At the r²SCAN level, tetragonal V2NiRh5 (I4/mmm, tetragonal) shows a σ_abs/V for a small spherical nanoparticle in water at λ = 400–700 nm of 6.1 μm²/μm³ and a σ_abs/V for a small spherical nanoparticle in water at λ = 700–1350 nm of 1.9 μm²/μm³.
At the r²SCAN level, tetragonal LaAg6Si2 (P4/mmm, tetragonal) shows a σ_abs/V for a small spherical nanoparticle in water at λ = 400–700 nm of 23 μm²/μm³ and a σ_abs/V for a small spherical nanoparticle in water at λ = 700–1350 nm of 5.9 μm²/μm³.
According to r²SCAN, tetragonal Ti3Pd12Zn (P4/mmm, tetragonal) has a σ_abs/V for a small spherical nanoparticle in water at λ = 400–700 nm of 8.6 μm²/μm³ and a σ_abs/V for a small spherical nanoparticle in water at λ = 700–1350 nm of 2.1 μm²/μm³.
At the r²SCAN level, orthorhombic Ru3Ir5 (Cmmm, orthorhombic) shows a σ_abs/V for a small spherical nanoparticle in water at λ = 400–700 nm of 6.5 μm²/μm³ and a σ_abs/V for a small spherical nanoparticle in water at λ = 700–1350 nm of 2.0 μm²/μm³.
At the r²SCAN level, Er2Mg3Ru (P4/mmm) shows a σ_abs/V for a small spherical nanoparticle in water at λ = 400–700 nm of 17 μm²/μm³ and a σ_abs/V for a small spherical nanoparticle in water at λ = 700–1350 nm of 3.9 μm²/μm³.
At the r²SCAN level, monoclinic Ca3Au4Sb2 (C2/m, monoclinic) shows a σ_abs/V for a small spherical nanoparticle in water at λ = 400–700 nm of 18 μm²/μm³ and a σ_abs/V for a small spherical nanoparticle in water at λ = 700–1350 nm of 6.1 μm²/μm³.
According to r²SCAN, Y6AsN2S2 (C2/m) has a σ_abs/V for a small spherical nanoparticle in water at λ = 400–700 nm of 22 μm²/μm³ and a σ_abs/V for a small spherical nanoparticle in water at λ = 700–1350 nm of 11 μm²/μm³.
According to r²SCAN, ZrAsP (Pnma) has a σ_abs/V for a small spherical nanoparticle in water at λ = 400–700 nm of 7.3 μm²/μm³ and a σ_abs/V for a small spherical nanoparticle in water at λ = 700–1350 nm of 3.5 μm²/μm³.
At the r²SCAN level, MgGaAl2 (P4/mmm) shows a σ_abs/V for a small spherical nanoparticle in water at λ = 400–700 nm of 3.6 μm²/μm³ and a σ_abs/V for a small spherical nanoparticle in water at λ = 700–1350 nm of 1.6 μm²/μm³.
At the r²SCAN level, rhombohedral YGa3 (R-3m, rhombohedral) shows a σ_abs/V for a small spherical nanoparticle in water at λ = 400–700 nm of 10 μm²/μm³ and a σ_abs/V for a small spherical nanoparticle in water at λ = 700–1350 nm of 2.9 μm²/μm³.
According to r²SCAN, rhombohedral LaMgPdCu (R3m, rhombohedral) has a σ_abs/V for a small spherical nanoparticle in water at λ = 400–700 nm of 25 μm²/μm³ and a σ_abs/V for a small spherical nanoparticle in water at λ = 700–1350 nm of 5.3 μm²/μm³.
According to r²SCAN, tetragonal SrCaLa2Ir (P4/mmm, tetragonal) has a σ_abs/V for a small spherical nanoparticle in water at λ = 400–700 nm of 27 μm²/μm³ and a σ_abs/V for a small spherical nanoparticle in water at λ = 700–1350 nm of 6.9 μm²/μm³.
At the r²SCAN level, tetragonal Ca2Pd4Ge3Bi (P-4m2, tetragonal) shows a σ_abs/V for a small spherical nanoparticle in water at λ = 400–700 nm of 33 μm²/μm³ and a σ_abs/V for a small spherical nanoparticle in water at λ = 700–1350 nm of 4.0 μm²/μm³.
At the r²SCAN level, orthorhombic Sr2Ag4In3 (Cmce, orthorhombic) shows a σ_abs/V for a small spherical nanoparticle in water at λ = 400–700 nm of 26 μm²/μm³ and a σ_abs/V for a small spherical nanoparticle in water at λ = 700–1350 nm of 3.6 μm²/μm³.
According to r²SCAN, hexagonal Mg6RhSb2 (P-62m, hexagonal) has a σ_abs/V for a small spherical nanoparticle in water at λ = 400–700 nm of 18 μm²/μm³ and a σ_abs/V for a small spherical nanoparticle in water at λ = 700–1350 nm of 8.2 μm²/μm³.
At the r²SCAN level, tetragonal Hf5Ru4In (P4/mmm, tetragonal) shows a σ_abs/V for a small spherical nanoparticle in water at λ = 400–700 nm of 11 μm²/μm³ and a σ_abs/V for a small spherical nanoparticle in water at λ = 700–1350 nm of 3.9 μm²/μm³.
According to r²SCAN, tetragonal Sr2Zn7Ga (P-4m2, tetragonal) has a σ_abs/V for a small spherical nanoparticle in water at λ = 400–700 nm of 24 μm²/μm³ and a σ_abs/V for a small spherical nanoparticle in water at λ = 700–1350 nm of 4.2 μm²/μm³.
At the r²SCAN level, cubic Nd4MgRu (F-43m, cubic) shows a σ_abs/V for a small spherical nanoparticle in water at λ = 400–700 nm of 14 μm²/μm³ and a σ_abs/V for a small spherical nanoparticle in water at λ = 700–1350 nm of 4.7 μm²/μm³.
According to r²SCAN, tetragonal Y2PtGa (P4/mmm, tetragonal) has a σ_abs/V for a small spherical nanoparticle in water at λ = 400–700 nm of 21 μm²/μm³ and a σ_abs/V for a small spherical nanoparticle in water at λ = 700–1350 nm of 4.6 μm²/μm³.
According to r²SCAN+rVV10, tetragonal SrMnBi2 (I4/mmm, tetragonal) has a σ_abs/V for a small spherical nanoparticle in water at λ = 400–700 nm of 15 μm²/μm³ and a σ_abs/V for a small spherical nanoparticle in water at λ = 700–1350 nm of 10 μm²/μm³.
According to r²SCAN, tetragonal Cu5Zn4Al (P4/mmm, tetragonal) has a σ_abs/V for a small spherical nanoparticle in water at λ = 400–700 nm of 20 μm²/μm³ and a σ_abs/V for a small spherical nanoparticle in water at λ = 700–1350 nm of 1.3 μm²/μm³.
According to r²SCAN, monoclinic Pd4Pt5Cu2 (C2/m, monoclinic) has a σ_abs/V for a small spherical nanoparticle in water at λ = 400–700 nm of 13 μm²/μm³ and a σ_abs/V for a small spherical nanoparticle in water at λ = 700–1350 nm of 2.3 μm²/μm³.
According to r²SCAN, cubic FeCoRuAl (F-43m, cubic) has a σ_abs/V for a small spherical nanoparticle in water at λ = 400–700 nm of 9.1 μm²/μm³ and a σ_abs/V for a small spherical nanoparticle in water at λ = 700–1350 nm of 3.7 μm²/μm³.
At the r²SCAN level, orthorhombic LaCu2Zn5 (Immm, orthorhombic) shows a σ_abs/V for a small spherical nanoparticle in water at λ = 400–700 nm of 21 μm²/μm³ and a σ_abs/V for a small spherical nanoparticle in water at λ = 700–1350 nm of 3.1 μm²/μm³.